Task: estimate the DFT-r2SCAN result for Ca6RhAg2 (P-62m).
Answer: energy above the convex hull 0.0 meV/atom, cohesive energy 2.92 eV per atom, DOS at the Fermi level 0.45 per eV per atom, band value of the electronic specific heat coefficient 9.45 mJ/(mol K²) and mass per unit volume 3.63 g/cm³

Q: What does DFT-r2SCAN give for Cu4 Hf1 Sn1 (F-43m, #216)?
A: The energy above the convex hull is 114 meV/atom, the cohesive energy is 4.23 eV per atom, the DOS at the Fermi level is 0.72 per eV per atom, the band value of the electronic specific heat coefficient is 10.14 mJ/(mol K²), the mass per unit volume is 10.46 g/cm³ and the energy of formation including the spin-orbit interaction is -0.032 eV per atom.

Task: estimate the DFT-r2SCAN result for Al3 O2 Sc9 (P-3m1, #164).
Answer: energy above the convex hull 18 meV/atom, cohesive energy 4.95 eV per atom, DOS at the Fermi level 0.62 per eV per atom, band value of the electronic specific heat coefficient 20.3 mJ/(mol K²) and mass per unit volume 3.36 g/cm³

Q: What does DFT-r2SCAN give for Ga1 Hf1 N1 V1 (P-3m1, #164)?
A: The energy above the convex hull is 114 meV/atom, the cohesive energy is 5.66 eV per atom, the DOS at the Fermi level is 0.33 per eV per atom, the band value of the electronic specific heat coefficient is 3.08 mJ/(mol K²), the mass per unit volume is 9.46 g/cm³ and the energy of formation including the spin-orbit interaction is -0.996 eV per atom.